In the lab, AlN (F-43m) shows a zone-centre TO phonon of 655 cm⁻¹ (zincblende). With optB88-vdW, we obtain for cubic aluminum nitride (F-43m) an ωTO(Γ) of 646 1/cm.
Experiment gives BaF2 (Fm-3m) a zone-centre TO phonon of 189 cm⁻¹ (fluorite, F1u mode, infrared). With DFT-PBE, we obtain for fluorite-type barium fluoride an ωTO(Γ) of 164 1/cm.
Experiment gives InSb (F-43m) a zone-centre TO phonon of 185 cm⁻¹ (zincblende, k = 0). With r2SCAN+D4, we obtain for zinc-blende InSb (F-43m) an ωTO(Γ) of 176 1/cm.